Simulation summary

We ran r2SCAN on ZrMoN (P4/nmm) and found that its formation energy is -1.27 eV/atom.
When HfNi$_4$Au (No. 216) is calculated with LDA, the formation energy is -0.51 eV/atom.
When Pd$_2$Ga$_3$ (No. 164) is calculated with r²SCAN-L, the formation energy is -0.48 eV/atom.
We ran HSE06 on Cu$_9$Zn$_2$ (No. 12) (remark: doubtful: it includes the strain energy of another functional's geometry) and found that its formation energy is -0.05 eV/atom.
When Pt$_2$Ag$_{13}$ (No. 2) is calculated with r2SCAN, the formation energy is -0.02 eV/atom.
When ScInO$_3$ (No. 161) is calculated with r2SCAN, the formation energy is -2.81 eV/atom.
We ran LDA on RbAgInF$_6$ (No. 5) and found that its formation energy is -2.31 eV/atom.
When C6H20CuMnO16 (P-1) is calculated with r²SCAN+U+rVV10, the formation energy is -1.05 eV/atom.
When Cu$_2$FeF$_6$ (No. 18) is calculated with r²SCAN+U, the formation energy is -2.08 eV/atom.
We ran r2SCAN on Zn3Ru4O12 (Im-3) and found that its formation energy is -1.19 eV/atom.
We ran r²SCAN+U+rVV10 on CsRbCoCl4 (P21/m) and found that its formation energy is -1.79 eV/atom.
When Co$_4$RhS$_8$ (No. 12) is calculated with r2SCAN, the formation energy is -0.46 eV/atom.
We ran rev-vdW-DF2 on NbTi$_4$N$_5$ (No. 139) (remark: doubtful: it includes the strain energy of another functional's geometry) and found that its formation energy is -1.82 eV/atom.
When Y$_3$Pd$_2$ (No. 127) is calculated with r2SCAN, the formation energy is -0.72 eV/atom.
We ran r2SCAN on Li$_2$HfO$_3$ (No. 12) and found that its formation energy is -2.97 eV/atom. Experimentally, Li2HfO3 (monoclinic, C2/c) has a formation enthalpy of -1774 kJ/mol (298 K).
We ran r²SCAN+rVV10 on Hg4ZnS4Se (R3m) and found that its formation energy is -0.37 eV/atom.
We ran r²SCAN+U+rVV10 on Sr$_3$Co$_2$O$_5$Br$_2$ (No. 44) and found that its formation energy is -2.19 eV/atom.
When InPS$_2$Se$_2$ (No. 1) is calculated with HSE06, the formation energy is -0.40 eV/atom.
When SrNi2Al9 (P6/mmm) is calculated with r2SCAN, the formation energy is -0.38 eV/atom.
We ran rSCAN on ordered GaO$_3$Br$_{0.5}$Cl$_{0.5}$ (No. 160) (remark: doubtful: it includes the strain energy of another functional's geometry) and found that its formation energy is -0.12 eV/atom.
When VFe$_6$Rh (No. 123) is calculated with r2SCAN, the formation energy is -0.12 eV/atom.
When Ta2Co (I4/mcm) is calculated with LAK, the formation energy is -0.09 eV/atom.
We ran PBE on B1 CeN and found that its formation energy is -1.46 eV/atom. When it is measured, the formation enthalpy is -326.6 kJ/mol (298 K).
When ZrPd$_5$Si (No. 123) is calculated with r2SCAN, the formation energy is -0.79 eV/atom.